Simulation summary

With r2SCAN meta-GGA, we obtain for Ca3HgZn2Al10Te20 (space group P1) a volume of the unit cell (36 atoms) of 1155 Å³.
Calculations on Ti11Sb5 (titanium antimonide) (space group #97) with r2SCAN meta-GGA yield a unit-cell volume (Z = 2) of 589.1 Å³.
Calculations on the Sr-In-Sn compound SrInSn3 (space group #62) with r2SCAN meta-GGA yield a unit cell volume of 606.2 Å³ and a number of atoms in the cell of 20.
With MACE-MPA-0 (machine-learned potential), we obtain for Ag6ZnO8 (silver zinc oxide) (space group #225) a volume of the unit cell (60 atoms) of 973.5 Å³.
Calculations on PuBC (space group #63) with GGA-PBE yield a volume of the conventional unit cell (Z = 4) of 147.1 Å³.
With PET-OMAD-S (machine-learned potential), we obtain for LiNCO (space group #160) a unit cell volume (hexagonal axes) of 128.8 Å³ and a number of atoms in the cell of 12.
Calculations on ZrNbNiSi3 (zirconium niobium nickel silicide) (space group #38) with DFT-LDA yield a unit cell volume of 180.4 Å³, a number of formula units Z of 2 and a volume per atom of 15.03 Å³.
Calculations on krypton (Kr) (space group #194) with DFT-LDA yield a cell volume of 75.55 Å³ and a number of atoms in the cell of 2.
With r2SCAN meta-GGA, we obtain for Cd4HgSe5 (space group R3m) a unit cell volume (hexagonal axes) of 871.9 Å³ and a number of formula units Z of 3.
With r2SCAN meta-GGA, we obtain for the Zn-Al compound ZnAl (space group #187) a conventional cell volume (Z = 1) of 30.92 Å³.
Calculations on ordered Mg0.25Cd0.75Te (space group #221) with HSE06 hybrid DFT yield a conventional cell volume (8 atoms) of 221.0 Å³.
Calculations on BAlPSb (space group #25) with PET-OMat-S (machine-learned potential) yield a volume of the conventional unit cell (4 atoms) of 77.57 Å³.
With RPBE, we obtain for gamma′-Fe3NiN a cell volume (Z = 1) of 55.38 Å³.
Calculations on CdHgZnTe3 (cadmium mercury zinc telluride) (space group #9) with Stillinger-Weber (force field) yield a cell volume V (Z = 4) of 765.7 Å³.
With r2SCAN meta-GGA, we obtain for the Sr-Ag compound Sr2Ag3 (space group #63) a volume of the unit cell of 577.2 Å³, a number of formula units Z of 4 and a volume per atom of 28.86 Å³.
With r2SCAN+D3(BJ), we obtain for H4SnP2F2 (space group #12) a volume of the unit cell (18 atoms) of 256.8 Å³.
With DFT-LDA, we obtain for Nb2CN (space group #123) a volume of the unit cell (4 atoms) of 42.32 Å³.
With MACE-MPA-0 (machine-learned potential), we obtain for Sn4Pb9Si3 (tin lead silicide) (space group #156) a volume of the unit cell (Z = 1) of 572.6 Å³.
With MS-PBEl, we obtain for the Ta-Al compound Ta2Al3 (space group #12) a unit cell volume of 164.7 Å³, a number of atoms in the cell of 10 and a volume per atom of 16.47 Å³.
With MACE-MPA-0 (machine-learned potential), we obtain for Pb2HfRuO6 (space group Fm-3m) a unit cell volume of 542.2 Å³ and a number of atoms in the cell of 40.
Calculations on the Sr-Cu-Ga compound SrCu2Ga (space group #12) with vdW-DF2 yield a unit cell volume (8 atoms) of 182.5 Å³ and a volume per atom of 22.81 Å³.
With r2SCAN meta-GGA, we obtain for the Ba-Ni-Au compound Ba2NiAu (space group #38) a unit cell volume (8 atoms) of 253.0 Å³.
Calculations on Ba2ZnH6 (barium zinc hydride) (space group #225) with r2SCAN meta-GGA yield a volume of the unit cell (36 atoms) of 498.2 Å³.
With DFT-LDA, we obtain for InGa2Al2As5 (space group Imm2) a volume of the conventional unit cell of 465.2 Å³ and a number of formula units Z of 2.